Crystal & Space group & Method & Result \\
\hline
SrCuS2O6 & P21 & r²SCAN & cell volume V 1084 Å³; number of formula units Z 8 \\
Sn3SSeTe & C2 & GGA-PBE & cell volume V (Z = 2) 346.0 Å³ \\